{"compound": "Ti2CaSrO6", "space_group": "P4mm, no. 99", "method": "MACE-MPA-0 (machine-learned potential)", "cell volume (10 atoms) [Å³]": 121.7}
{"compound": "Pb4CdSeTe4", "space_group": "Imm2, no. 44", "method": "r2SCANh", "cell volume [Å³]": 671.0, "number of atoms in the cell": 20, "volume per atom [Å³]": 33.55}
{"compound": "CoWGe", "space_group": "P3112, no. 151", "method": "MACE-MPA-0 (machine-learned potential)", "cell volume [Å³]": 120.4, "number of atoms in the cell": 9}
{"compound": "CrOCl", "space_group": "Pmmn, no. 59", "method": "r2SCAN+U+rVV10", "cell volume [Å³]": 94.86, "number of formula units Z": 2}
{"compound": "ScC", "space_group": "Immm", "method": "DFT (r2SCAN)", "cell volume [Å³]": 104.2, "number of formula units Z": 4}
{"compound": "Ag4PtPd4", "space_group": "I4/mmm, no. 139", "method": "MACE-MPA-0 (machine-learned potential)", "cell volume (18 atoms) [Å³]": 297.1}
{"compound": "In2NaClBr2", "space_group": "I4/mmm, no. 139", "method": "PET-MAD-S 1.6 (machine-learned potential)", "cell volume (Z = 2) [Å³]": 396.1}
{"compound": "CeCs2I5Br", "space_group": "Cm, no. 8", "method": "DFT (r2SCAN)", "cell volume [Å³]": 840.0, "number of formula units Z": 2, "volume per atom [Å³]": 46.67}
{"compound": "Pt5CoSi3", "space_group": "I-4m2, no. 119", "method": "HSE12s", "cell volume [Å³]": 262.0, "number of atoms in the cell": 18}
{"compound": "ZnCuAgSiSe4", "space_group": "I-4, no. 82", "method": "PET-MAD-S 1.6 (machine-learned potential)", "cell volume [Å³]": 361.8, "number of atoms in the cell": 16, "volume per atom [Å³]": 22.61}
{"compound": "ordered Si0.5Ge0.5", "space_group": "Pmma, no. 51", "method": "r2SCAN+SOC", "cell volume (12 atoms) [Å³]": 256.5, "volume per atom [Å³]": 21.38}
{"compound": "V2TiHfO8", "space_group": "P2, no. 3", "method": "DFT (PBEsol)", "cell volume [Å³]": 139.1, "number of atoms in the cell": 12}
{"compound": "InIrFeZr", "space_group": "F-43m, no. 216", "method": "hybrid DFT (HSE06)", "cell volume [Å³]": 258.5, "number of atoms in the cell": 16}
{"compound": "Zn2YGe", "space_group": "Amm2, no. 38", "method": "PET-OMat-S (machine-learned potential)", "cell volume [Å³]": 303.9, "number of atoms in the cell": 16, "volume per atom [Å³]": 18.99}
{"compound": "GdTlOSe", "space_group": "P4/nmm, no. 129", "method": "r2SCAN+rVV10", "cell volume (Z = 2) [Å³]": 177.7}
{"compound": "Ti2YKO6", "space_group": "Amm2, no. 38", "method": "SevenNet-l3i5 (machine-learned potential)", "cell volume [Å³]": 243.0, "number of formula units Z": 2}